At the HSE06 hybrid DFT level, alpha-PbO2-type germanium(IV) oxide shows a unit-cell volume (Z = 4) of 109.0 Å³.
According to r2SCAN meta-GGA, BaMn3S4 (space group Ama2) has a unit-cell volume (Z = 4) of 782.4 Å³ and a volume per atom of 24.45 Å³.
At the r2SCAN+rVV10 level, Mg5Be7As8 (space group P21/m) shows a unit-cell volume (40 atoms) of 659.6 Å³.
At the rigid-ion Morse (force field) level, MgSiO3 (space group C2/m) shows a unit-cell volume (Z = 4) of 203.0 Å³.
According to PET-MAD (a learned potential that was trained on r2SCAN), at its own relaxed structure and not DFT's, Pt2Si (space group I4/mmm) has a unit-cell volume of 92.70 Å³ and a number of atoms in the cell of 6.
At the r2SCAN+D3(BJ) level, LiH2N (space group C2/c) shows a unit-cell volume of 127.1 Å³, a number of atoms in the cell of 16 and a volume per atom of 7.944 Å³.
According to r2SCAN+D4, PaXeF9 (space group P1) has a unit-cell volume of 166.7 Å³ and a number of formula units Z of 1.
According to r2SCAN meta-GGA, Cs3PdPb4 (space group Pmmn) has a unit-cell volume (16 atoms) of 718.2 Å³.
According to r2SCAN meta-GGA, Mg2Zn3SSe4 (space group Imm2) has a unit-cell volume (20 atoms) of 468.0 Å³ and a volume per atom of 23.40 Å³.
According to DFT (PBE), carborundum (SiC) (space group Cm) has a unit-cell volume of 127.4 Å³ and a number of formula units Z of 6.
At the r2SCAN+rVV10 level, MgAlAsTe (space group R3m) shows a unit-cell volume (hexagonal axes) of 327.4 Å³ and a number of atoms in the cell of 12.
According to r2SCAN+rVV10, Cs2KGdI6 (space group Fm-3m) has a unit-cell volume of 1982 Å³ and a number of atoms in the cell of 40.
At the HSE12 level, VIr3 (space group Pm-3m) shows a unit-cell volume (4 atoms) of 54.32 Å³ and a volume per atom of 13.58 Å³.
At the vdW-DF-C09 level, Cd4Bi2O (space group I4/mmm) shows a unit-cell volume of 319.1 Å³ and a number of formula units Z of 2.
At the DFT (PBEsol) level, Sn2Cd3Se4Te (space group Imm2) shows a unit-cell volume of 649.8 Å³ and a number of atoms in the cell of 20.
At the DFT (PBE) level, ScGa3O6 (space group Cm) shows a unit-cell volume of 221.5 Å³, a number of atoms in the cell of 20 and a volume per atom of 11.08 Å³.
According to r2SCAN+D4, GaOF (space group P41212) has a unit-cell volume of 130.9 Å³, a number of formula units Z of 4 and a volume per atom of 10.91 Å³.
At the PET-MAD-S 1.6 (machine-learned potential) level, MgAl2Se4 (space group I-4) shows a unit-cell volume (Z = 2) of 356.7 Å³ and a volume per atom of 25.48 Å³.
At the WC level, TlTe2 (space group C2/m) shows a unit-cell volume (12 atoms) of 397.1 Å³.
According to HSE06 hybrid DFT, CuScSeTe (space group R3m) has a unit-cell volume (hexagonal axes) of 328.2 Å³ and a number of atoms in the cell of 12.
At the DFT (PBE) level, Mg2YPO6 (space group Cc) shows a unit-cell volume (40 atoms) of 464.6 Å³.
According to DFT (PBEsol), KScHf2O6 (space group Imm2) has a unit-cell volume (20 atoms) of 252.0 Å³.
At the r2SCAN meta-GGA level, Ni3Pt2Au (space group P4/mmm) shows a unit-cell volume of 80.52 Å³ and a number of formula units Z of 1.
At the PET-OMat-S (machine-learned potential) level, Ca2La4Pd5Pt (space group I4/mmm) shows a unit-cell volume (24 atoms) of 580.1 Å³.